DFT results

hybrid DFT (HSE06) predicts that the Hf(Si)-V(Si) complex in quartz (silicon dioxide) in P3_221 (remark: Hf_Si–v_Si can rearrange into a lower defect) has an E_bind (Hf(Si)[0] + V(Si)[0] -> (Hf(Si)-V(Si))[0], energy cost of separating the pair) of 2.41 eV. DFT (r2SCAN) predicts that N on O's site next to Si on Ga's site in InGaZnO4 in P2/m (an ordered alloy) has an E_bind (N(O)[0] + Si(Ga)[+] -> (N(O)-Si(Ga))[+], energy cost of separating the pair) of 0.02 eV and an E_bind (N(O)[-] + Si(Ga)[+] -> (N(O)-Si(Ga))[0], energy cost of separating the pair) of 0.64 eV. PBE0 predicts that the Ga(Hf)-Si(Hf) complex in ordered Hf0.5Zr0.5O2 in Pc (an ordered alloy) (remark: some electrons of Ga_Hf–Si_Hf(-3) may be the host's own; some electrons of Si_Hf(-2) may be the host's own) has an E_bind (Ga(Hf)[-] + Si(Hf)[2-] -> (Ga(Hf)-Si(Hf))[3-], energy cost of separating the pair) of 0.20 eV. DFT (r2SCAN) gives Cl on O's site next to F on O's site in α-Al2O3 in R-3c (remark: the host may rearrange around Cl_O(-1)) an E_bind (Cl(O)[-] + F(O)[-] -> (Cl(O)-F(O))[2-], energy cost of separating the pair) of 1.69 eV. hybrid DFT (HSE06) gives the Be(Ga)-C(O) complex in beta-gallium(III) oxide in C2/m an E_bind (Be(Ga)[-] + C(O)[4+] -> (Be(Ga)-C(O))[3+], energy cost of separating the pair) of 2.31 eV, an E_bind (Be(Ga)[-] + C(O)[0] -> (Be(Ga)-C(O))[-], energy cost of separating the pair) of -0.77 eV and an E_bind (Be(Ga)[-] + C(O)[-] -> (Be(Ga)-C(O))[2-], energy cost of separating the pair) of -1.22 eV. DFT (r2SCAN) gives the B(Si)-O(i) complex in beta-silicon nitride in P6_3/m (remark: the host may rearrange around B_Si–O_i(-3); B_Si–O_i can rearrange into a lower defect; the host may rearrange around O_i(-2)) an E_bind (B(Si)[-] + O(i)[2-] -> (B(Si)-O(i))[3-], energy cost of separating the pair) of -0.50 eV. PBE0 predicts that the Al(Sn)-Zn(Sn) complex in rutile stannic oxide (remark: the host may rearrange around Al_Sn–Zn_Sn(0)) has an E_bind (Al(Sn)[0] + Zn(Sn)[0] -> (Al(Sn)-Zn(Sn))[0], energy cost of separating the pair) of 1.24 eV. hybrid DFT (HSE06) gives B on C's site next to Sc on Si's site in 4H-SiC in P63mc (remark: B_C–Sc_Si can rearrange into a lower defect) an E_bind (Fermi energy at mid-gap, energy cost of separating the pair) of -0.34 eV, an E_bind (Fermi energy at the conduction band edge, energy cost of separating the pair) of -1.16 eV and an E_bind (neutral pair from neutral constituents, energy cost of separating the pair) of 1.50 eV. hybrid DFT (HSE06) predicts that the S(P)-V(P) complex in zinc blende gallium(III) phosphide (remark: S_P–v_P(-2) can rearrange into a lower defect; S_P–v_P can rearrange into a lower defect; v_P(-3) can rearrange into a lower defect; v_P can rearrange into a lower defect; a lower state of v_P(-3) may be missing) has an E_bind (S(P)[+] + V(P)[3-] -> (S(P)-V(P))[2-], energy cost of separating the pair) of 1.18 eV. hybrid DFT (HSE06) predicts that the O(C)-S(C) complex in carbon in Fd-3m (remark: O_C–S_C(-2) has rearranged away from the named sites) has an E_bind (Fermi energy at the conduction band edge, energy cost of separating the pair) of 5.90 eV. DFT (r2SCAN) gives Si on Hf's site next to a vacancy of Hf in HfO2 in Pca21 (remark: the host may rearrange around Si_Hf–v_Hf(-2); v_Hf can rearrange into a lower defect) an E_bind (Si(Hf)[0] + V(Hf)[2-] -> (Si(Hf)-V(Hf))[2-], energy cost of separating the pair) of 1.20 eV. DFT (r2SCAN) gives the B(Si)-V(Si) complex in zinc blende Si0.5Ge0.5 in F-43m (an ordered alloy) (remark: B_Si–v_Si(-3) can rearrange into a lower defect; B_Si–v_Si can rearrange into a lower defect; B_Si(-1) can rearrange into a lower defect) an E_bind (B(Si)[-] + V(Si)[2-] -> (B(Si)-V(Si))[3-], energy cost of separating the pair) of -0.41 eV. hybrid DFT (HSE06) gives the Al(Zr)-Sc(Zr) complex in monoclinic zirconium dioxide an E_bind (Al(Zr)[-] + Sc(Zr)[-] -> (Al(Zr)-Sc(Zr))[2-], energy cost of separating the pair) of -0.08 eV. hybrid DFT (HSE06) gives Fe on Ga's site next to interstitial Ga in wurtzite GaN in P63mc (remark: Fe_Ga–Ga_i(+2) has rearranged away from the named sites) an E_bind (Fe(Ga)[0] + Ga(i)[2+] -> (Fe(Ga)-Ga(i))[2+], energy cost of separating the pair) of 3.18 eV. DFT (r2SCAN) predicts that the B(Be)-H(i) complex in wurtzite beryllia (remark: B_Be–H_i(-4) may not be converged) has an E_bind (B(Be)[3-] + H(i)[-] -> (B(Be)-H(i))[4-], energy cost of separating the pair) of 0.60 eV. hybrid DFT (HSE06) predicts that the Y(Sn)-H(i) complex in α-stannous oxide has an E_bind (Fermi energy at the valence band edge, energy cost of separating the pair) of 0.32 eV, an E_bind (Fermi energy at mid-gap, energy cost of separating the pair) of 0.93 eV, an E_bind (Fermi energy at the conduction band edge, energy cost of separating the pair) of 1.54 eV and an E_bind (neutral pair from neutral constituents, energy cost of separating the pair) of 1.54 eV. hybrid DFT (HSE06) gives the V(O)-H(i) complex in cuprite copper(I) oxide (remark: the atom fills the vacancy) an E_bind (V(O)[0] + H(i)[+] -> (V(O)-H(i))[+], energy cost of separating the pair) of 1.00 eV. hybrid DFT (HSE06) gives N on O's site next to Ti on Hf's site in HfSiO4 in I41/amd (remark: N_O–Ti_Hf(+5) may not be converged; the host may rearrange around N_O–Ti_Hf(+5); N_O(+5) may not be converged; the host may rearrange around N_O(+5)) an E_bind (N(O)[5+] + Ti(Hf)[0] -> (N(O)-Ti(Hf))[5+], energy cost of separating the pair) of 0.31 eV. PBE0 predicts that Hf on Al's site next to a vacancy of Al in rhombohedral LaAlO3 in R-3c (remark: the host may rearrange around Hf_Al–v_Al(+2); the host may rearrange around v_Al(+1); a level of Hf_Al–v_Al may be missing) has an E_bind (Hf(Al)[+] + V(Al)[+] -> (Hf(Al)-V(Al))[2+], energy cost of separating the pair) of -0.02 eV. DFT (r2SCAN) predicts that the Ge(La)-Hf(La) complex in hexagonal lanthana (remark: the host may rearrange around Ge_La–Hf_La(-2)) has an E_bind (Ge(La)[3-] + Hf(La)[+] -> (Ge(La)-Hf(La))[2-], energy cost of separating the pair) of 0.88 eV. hybrid DFT (HSE06) gives the Te(As)-V(As) complex in zinc blende aluminum arsenide (remark: Te_As–v_As can rearrange into a lower defect) an E_bind (Te(As)[+] + V(As)[+] -> (Te(As)-V(As))[2+], energy cost of separating the pair) of -0.08 eV and an E_bind (Te(As)[+] + V(As)[-] -> (Te(As)-V(As))[0], energy cost of separating the pair) of 0.67 eV. DFT (r2SCAN) predicts that the B(Ga)-O(As) complex in zinc blende gallium(III) arsenide (remark: the host may rearrange around O_As(-1)) has an E_bind (B(Ga)[0] + O(As)[-] -> (B(Ga)-O(As))[-], energy cost of separating the pair) of 0.73 eV. hybrid DFT (HSE06) predicts that the V(Se)-V(Se) complex in 2H-tungsten diselenide in P6_3/mmc has an E_bind (Fermi energy at the valence band edge, energy cost of separating the pair) of 0.52 eV, an E_bind (Fermi energy at mid-gap, energy cost of separating the pair) of 0.52 eV, an E_bind (Fermi energy at the conduction band edge, energy cost of separating the pair) of 0.31 eV and an E_bind (neutral pair from neutral constituents, energy cost of separating the pair) of 0.52 eV. hybrid DFT (HSE06) gives the Cl(S)-O(S) complex in molybdenite (molybdenum disulphide) in P6_3/mmc an E_bind (Cl(S)[+] + O(S)[0] -> (Cl(S)-O(S))[+], energy cost of separating the pair) of 0.09 eV and an E_bind (Cl(S)[0] + O(S)[0] -> (Cl(S)-O(S))[0], energy cost of separating the pair) of 0.17 eV.